Computed values

We ran PET-OMat-S (machine-learned potential) on Hf2V3Ni (space group R-3m) and found that its minimum optical phonon frequency ω_min at the Γ point (imaginary modes negative) is 120.3 cm⁻¹. We ran HISS on LiCd2InS4 (space group I-42m) and found that its minimum optical phonon frequency ω_min at the Γ point (imaginary modes negative) is 70.73 cm⁻¹. When BI3 (space group P6_3/m) (pressurized to 4 GPa) is calculated with r2SCAN+D3(BJ), the minimum optical phonon frequency ω_min at the Γ point (imaginary modes negative) is 46.65 cm⁻¹. We ran r2SCAN+rVV10 on NiRe2O8 (space group P-3m1) (+3% biaxial strain parallel to (0001), zero out-of-plane strain) and found that its minimum optical phonon frequency ω_min at the Γ point (imaginary modes negative) is 34.79 cm⁻¹. We ran HSE06 on NbOsSb (space group F-43m) and found that its minimum optical phonon frequency ω_min at the Γ point (imaginary modes negative) is 196.2 cm⁻¹. We ran MACE-MPA-0 (machine-learned potential) on ScTaAg8 (space group P4/m) and found that its minimum optical phonon frequency ω_min at the Γ point (imaginary modes negative) is 83.20 cm⁻¹. When CaMg2As2O8 (space group P-3) is calculated with PBEsol, the minimum optical phonon frequency ω_min at the Γ point (imaginary modes negative) is 55.05 cm⁻¹, the mean high-frequency relative permittivity is 2.757, the direction-averaged n(0) is 1.661 and the birefringence Δn (ne − no) is -0.003. We ran r2SCAN on Ag2CdPbS2Se2 (space group Fmm2) and found that its minimum optical phonon frequency ω_min at the Γ point (imaginary modes negative) is 26.40 cm⁻¹. We ran HSE06 on KCsO (space group P4/nmm) and found that its minimum optical phonon frequency ω_min at the Γ point (imaginary modes negative) is -55.67 cm⁻¹. When HfMoGe (space group Pnma) (+1.5% uniaxial strain along [010], other dimensions held) is calculated with SevenNet-l3i5 (machine-learned potential), the minimum optical phonon frequency ω_min at the Γ point (imaginary modes negative) is 67.90 cm⁻¹. When SnHfTa2S8 (space group P2/m) is calculated with rVV10, the minimum optical phonon frequency ω_min at the Γ point (imaginary modes negative) is 22.57 cm⁻¹. We ran optB88-vdW on blue gold (AuIn2) (ε_[110] = +1.5%, uniaxial) and found that its minimum optical phonon frequency ω_min at the Γ point (imaginary modes negative) is 105.1 cm⁻¹. We ran PBEsol on AgInGeSe4 (space group I-4) and found that its minimum optical phonon frequency ω_min at the Γ point (imaginary modes negative) is 48.40 cm⁻¹. When HfW3 (space group P4/mmm) is calculated with PET-OMAD-S (machine-learned potential), the minimum optical phonon frequency ω_min at the Γ point (imaginary modes negative) is 120.4 cm⁻¹. When Pt4Zn (space group I4/m) is calculated with HSE06, the minimum optical phonon frequency ω_min at the Γ point (imaginary modes negative) is 95.39 cm⁻¹. We ran HSE06 on MgRhNiIn (space group F-43m) and found that its minimum optical phonon frequency ω_min at the Γ point (imaginary modes negative) is 149.9 cm⁻¹. When 1T-PdSe2 (ε_[0001] = -1%, uniaxial) is calculated with r2SCAN, the minimum optical phonon frequency ω_min at the Γ point (imaginary modes negative) is 132.3 cm⁻¹. We ran HSE06 on Na6AgAuO2 (space group P-6m2) and found that its minimum optical phonon frequency ω_min at the Γ point (imaginary modes negative) is -34.23 cm⁻¹. When Bi4P3Se (space group Pm) is calculated with HSE06 (remark: doubtful: it relaxed to a cell whose proportions differ from the given one's by over 8%), the minimum optical phonon frequency ω_min at the Γ point (imaginary modes negative) is 39.75 cm⁻¹. We ran r2SCAN on Y6WO12 (space group R-3) (+3% biaxial strain parallel to (11-20), zero out-of-plane strain) and found that its minimum optical phonon frequency ω_min at the Γ point (imaginary modes negative) is 94.68 cm⁻¹, its mean high-frequency relative permittivity is 4.159 and its direction-averaged n(0) is 2.039. We ran PBEsol on PdInSb (space group Fmmm) and found that its minimum optical phonon frequency ω_min at the Γ point (imaginary modes negative) is 59.53 cm⁻¹, its electron-phonon coupling strength λ is 0.508 and its electronic MFP λe (T = 300 K) is 7.941 nm. When Zr3TiO8 (space group P-43m) is calculated with HSE06, the minimum optical phonon frequency ω_min at the Γ point (imaginary modes negative) is 139.7 cm⁻¹. We ran PET-MAD-S 1.6 (machine-learned potential) on Ga3AlBAs5 (space group Imm2) and found that its minimum optical phonon frequency ω_min at the Γ point (imaginary modes negative) is 67.13 cm⁻¹, its isotropic average of the lattice thermal conductivity tensor at room temperature is 25.36 W m-1 K-1 and its κl,avg (300 K, no isotope scattering) is 25.83 W m-1 K-1. When CrW2 (space group C2/m) (lattice fixed to that of VW2) is calculated with PET-OMat-S (machine-learned potential), the minimum optical phonon frequency ω_min at the Γ point (imaginary modes negative) is 117.5 cm⁻¹.